With HSE12, we obtain for KLi2Sb (R-3m) a unit cell volume (hexagonal axes, 12 atoms) of 331.7 Å³. With BEEF-vdW, we obtain for Sc3Hf (Immm) a unit cell volume of 187.6 Å³ and a number of formula units Z of 2. With r2SCAN+rVV10, we obtain for RbNdGeS4 (P21/m) a unit cell volume of 371.6 Å³ and a number of atoms in the cell of 14. With PET-OMAD-S (machine-learned potential), we obtain for PdAuZn (I4mm) a unit cell volume (Z = 2) of 88.95 Å³. With r2SCAN+U, we obtain for Ba2BiFeO6 (R-3m) a unit cell volume (hexagonal axes, Z = 6) of 895.8 Å³. Calculations on CrTiCN (Cm) with CHGNet 0.3.0 (machine-learned potential) yield a unit cell volume of 73.44 Å³ and a number of formula units Z of 2. Calculations on Cs6W2O9 (Fm-3m) with r2SCAN meta-GGA yield a cell volume (68 atoms) of 1831 Å³. Calculations on Pr2PdSi3 (P6/mmm) with r2SCAN meta-GGA yield a unit cell volume of 256.2 Å³, a number of atoms in the cell of 12 and a volume per atom of 21.35 Å³. With DFT (PBEsol), we obtain for SnSi3O8 (Immm) a cell volume V (24 atoms) of 214.2 Å³ and a volume per atom of 8.924 Å³. With r2SCAN meta-GGA, we obtain for Ca3PtAu4 (P-6) a cell volume of 177.0 Å³, a number of atoms in the cell of 8 and a volume per atom of 22.12 Å³. With SevenNet-l3i5 (machine-learned potential), we obtain for AgCu2SbO4 (I-42m) (remark: doubtful: it relaxed to a cell whose proportions differ from the given one's by over 8%) a unit-cell volume of 222.6 Å³ and a number of formula units Z of 2. Calculations on YNbO4 (P2/c) with DFT (PBEsol) yield a unit cell volume (12 atoms) of 144.2 Å³. Calculations on SrNi2Sb2 (P4/nmm) with DFT (PBEsol) yield a unit cell volume (Z = 2) of 201.0 Å³. Calculations on LiBeB (P21/m) with r2SCAN meta-GGA yield a unit cell volume of 63.60 Å³, a number of formula units Z of 2 and a volume per atom of 10.60 Å³. Calculations on NaLaZr2O6 (Fm-3m) with DFT (PBEsol) yield a unit cell volume (40 atoms) of 554.4 Å³. Calculations on KTlAg2Se2 (P21/m) with r2SCAN+rVV10 yield a cell volume V (Z = 2) of 290.8 Å³.